First-principles data

| Crystal | Symmetry | Case | Theory | Remark | Result |
|---|---|---|---|---|---|
| LiCe2CuO2Se2 | P-4m2 | - | r²SCAN | - | energy above hull (E_hull) 14 meV atom⁻¹; E_coh 5.43 eV atom⁻¹; density ρ 6.25 g/cm³ |
| C20H12N2O4Pb | P-1 | - | r2SCAN+rVV10 | - | energy above hull (E_hull) 181 meV atom⁻¹; E_coh 5.50 eV atom⁻¹; density ρ 2.21 g/cm³; formation energy E_f calculated with spin–orbit coupling (SOC) -0.203 eV atom⁻¹ |
| Rb3ErBi2S6 | C2/m | - | r2SCAN+rVV10 | - | occupation n_4p per Rb atom 6.0; Rb 4p-band center vs. VBM (occupied states) -10.47 eV; occupation n_5d per Er atom 1.8; occupation n_6s per Bi atom 2.0; Bi 6s-band center vs. VBM (occupied states) -9.50 eV; occupation n_6p per Bi atom 2.1 |
| SrPd9Al2 | I41/amd | - | r²SCAN | - | volume 17 Å3/atom |
| Ga_Ge at the GeO2/Ge(001) heterointerface | - | 1.55 x 10^14 cm^-2 | r²SCAN | includes band bending; an idealized interface; this method failed its lab check | dopant-induced potential step at the GeO2/Ge interface (positive when GeO2 bands rise relative to Ge) 0.61 eV |
| NaP4N7 | C2/c | - | r2SCAN+rVV10 | - | net magnetization 0.0 μ_B/atom |
| Gd2CoSn4 | Amm2 | - | r²SCAN | - | volume 24 Å3/atom |
| CdI2-type cobaltous iodide | - | - | r2SCAN+U+rVV10 and PBEsol+U | - | position of the strongest infrared absorption band 143 cm⁻¹; intensity of the strongest IR band 238 km/mol; IR intensity summed over all modes 273 km/mol; highest polar LO phonon frequency 176 cm⁻¹ |
| MgSn(BO3)2 | R-3 | Al incorporated on the Mg sublattice | r2SCAN with HSE06 band edges | - | number of unpaired electrons (q = +1) 0.00; number of unpaired electrons (q = 0) 1; number of unpaired electrons (q = -1) 0.00 |
| AuSn4Sb2 | C2/m | - | r²SCAN | - | shortest interatomic contact 2.676 Å |
| CaMgF4 | C2/c | - | r²SCAN | - | E_f -4.0 eV atom⁻¹ |
| IrZn4 | Im-3m | - | r²SCAN | - | zz component of the Ir electric-field-gradient tensor in its principal axis system 0.00 ×10²¹ V/m²; zz component of the Zn electric-field-gradient tensor in its principal axis system -14.3 ×10²¹ V/m²; ηQ(Zn) 0.00; magnitude of the Zn quadrupole coupling constant 42.1 MHz; highest NQR transition frequency for Zn 12.6 MHz |
| Mg5Pd10Si16 | F-43m | holes | r2SCAN + SOC | The undoped crystal's own electrons and holes change the coefficient by 10 μV/K or more up to 10²¹ per cm³ at 300 K, up to 10²¹ at 600 K and up to 10²¹ at 900 K, and the second set's often at heavier doping and lower temperature too. Those values, of which some even have their sign reversed, hang on the overlap, and on giving electrons and holes the same relaxation time. HSE06 gives these bands no gap | thermoelectric power (TEP) at 600 K with doping of 1e+18 per cubic centimetre -51 uV/K; thermoelectric power (TEP) at 600 K with doping of 1e+19 per cubic centimetre -51 uV/K; thermoelectric power (TEP) at 600 K with doping of 1e+20 per cubic centimetre -48 uV/K; thermoelectric power (TEP) at 600 K with doping of 1e+21 per cubic centimetre 2 uV/K |
| Zr2Mn3Ni4 | C2/m | - | r²SCAN | metallic, and in good metals electrons carry most of the heat | B/G ratio 2.44; compressional wave velocity 5.21 km/s; shear wave velocity 2.68 km/s; average elastic wave velocity vm 3.00 km/s; Debye characteristic temperature 372 K; κ_min 1.0 W/(m K) |
| MgS | R3m | F on S's site, site 3a at 0 0 0.53 | r2SCAN with HSE06 band edges | - | spectral width of the emission at T = 300 K (h⁺ capture, initial q = 0) 0.61 eV |
| a-HfO2–Mo3V interface | - | - | r2SCAN with HSE06 band edges | a learned potential made the glass; doubtful | hole barrier height 4.052 eV |